| Formula | Symmetry | Case | Method | Scalar surface stress ½ Tr f (positive if tensile) [N/m] |
|---|---|---|---|---|
| YbSn3 | Pm-3m | (100) surface, ending in half a plane of Sn over YbSn | r²SCAN | 0.7 |
| rhombohedral BaCu2Ga | R-3m, no. 166 | (10-11) surface plane, top layer half a layer of Ga, then Cu | r²SCAN | 0.4 |
| cubic ordered In0.75Al0.25As | P-43m, no. 215 | (100) surface plane, top layer half a layer of In, then 2 As | r2SCAN+rVV10 | 0.4 |
| GeSiTe3 | P-31m | (10-11) surface, ending in Te over Ge | r2SCAN+rVV10 | 0.2 |
| orthorhombic Y5Mg13Cu5 | Cmcm, no. 63 | (010) surface plane, top layer 2 Mg, then 2 Mg and 2 Mg | r²SCAN | 0.0 |
| orthorhombic NdYbS3 | Cmcm, no. 63 | (100) surface plane, top layer NdYbS3, then NdYbS3 | r²SCAN | 0.8 |
| MgPdAgGa | F-43m | (100) surface, ending in half a plane of PdAg over MgGa | r²SCAN | 1.4 |
| Sc3PN | Cmcm | (130) surface, ending in P over Sc | r²SCAN | 1.7 |
| orthorhombic HgGeS | Pmmn, no. 59 | (012) surface plane, top layer S, then Hg | r2SCAN+rVV10 | 0.4 |
| monoclinic Ca2Ti3O8 | C2/m, no. 12 | (31-1) surface plane, top layer 2 O, then Ti | r²SCAN | 0.7 |
| full-Heusler ScPt2Sn | - | (110) surface plane, top layer ScPt2Sn, then ScPt2Sn | r²SCAN | 2.6 |
| orthorhombic Y3C | Immm, no. 71 | (013) surface plane, top layer half a layer of Y, then Y and C | r2SCAN+rVV10 | 0.7 |
| hexagonal Bi3(TeO6)(BO3) | P6_3, no. 173 | (11-20) surface plane, top layer Bi, then Bi and 2 O | r²SCAN | 1.5 |
| La2Ni2Al | C2/c | (001) surface, ending in half a plane of Al over La | r²SCAN | 1.0 |
| orthorhombic Mg6GaGe2 | Immm, no. 71 | (001) surface plane, top layer half a layer of Mg2Ga, then Mg2Ge | r²SCAN | 0.3 |
| Sc2RhCuGa4 | Amm2 | (100) surface, ending in half a plane of ScCu over Ga | r²SCAN | 1.2 |
| BaTiO3 | C2221 | (010) surface, ending in 2 O over Ba2Ti2O2 | r²SCAN | 0.4 |
| monoclinic In6S7 | P2_1/m, no. 11 | (101) surface plane, top layer half a layer of In, then S | r²SCAN | 0.3 |
| orthorhombic K3NbS4 | Pnma, no. 62 | (011) surface plane, top layer S, then KS | r2SCAN+rVV10 | -0.2 |
| Y3PTe2 | C2/m | (001) surface, ending in half a plane of Te over 3 Y | r2SCAN+rVV10 | 1.0 |
| HfNi2Si2 | I4/mmm | (103) surface, ending in Ni over Si | r²SCAN | 1.8 |
| cubic Laves phase ScCo2 | - | (111) surface plane, top layer half a layer of Co, then Sc | r²SCAN | 2.5 |
| orthorhombic Y2PtS | Cmcm, no. 63 | (021) surface plane, top layer YS, then Pt | r²SCAN | 0.7 |
| Sc3RuRh2Ge3 | Amm2 | (010) surface, ending in Sc over Ge | r²SCAN | 2.7 |